Computed values

Calculations on As$_2$CaPd in Cmcm with r²SCAN yield a permittivity at 633 nm (ε1) of -4.7 and a permittivity at 633 nm (ε2) of 9.6.
Calculations on Ga$_2$MgSeTe$_3$ in P1 with r²SCAN (remark: signs depend on the cell's orientation) yield a second-harmonic coefficient (d14) of -57.8 pm/V, a second-harmonic coefficient (d32) of -16.5 pm/V, a second-harmonic coefficient (d31) of 14.1 pm/V, a second-harmonic coefficient (d13) of -11.7 pm/V, a second-harmonic coefficient (d22) of -8.47 pm/V and a second-harmonic coefficient (d11) of -7.69 pm/V.
With r2SCAN + SOC, we obtain for Au$_2$Si$_2$Th in I4/mmm (remark: The undoped crystal's own electrons and holes change the coefficient by 10 μV/K or more up to 10²¹ per cm³ at 300 K, up to 10²¹ at 600 K and up to 10²¹ at 900 K, and the second set's often at heavier doping and lower temperature too. Those values, of which some even have their sign reversed, hang on the overlap, and on giving electrons and holes the same relaxation time. r2SCAN can close a real gap) a undoped Seebeck coefficient with scattering by density of states (300 K) of -5 μV/K, a undoped Seebeck coefficient with scattering by density of states (600 K) of -4 μV/K and a undoped Seebeck coefficient with scattering by density of states (900 K) of 3 μV/K.
With r2SCAN+rVV10, we obtain for PtRhTe4 in P2/m a layer spacing in the crystal of 5.30 Å and a shortest contact between layers of 3.45 Å.